r²SCAN predicts that Al2Au5Ca2 (space group P4/mmm, tetragonal) has an electronic DOS at the Fermi energy of 0.33 per eV per atom.
r²SCAN predicts that HfNi2Ti3 (space group Cmcm, orthorhombic) has an electronic DOS at the Fermi energy of 0.88 per eV per atom.
r²SCAN predicts that ScTiAg4Al2 (space group P4/mmm) has an electronic DOS at the Fermi energy of 0.30 per eV per atom.
r²SCAN predicts that TiNiPt2 (space group I4/mmm) has an electronic DOS at the Fermi energy of 0.54 per eV per atom.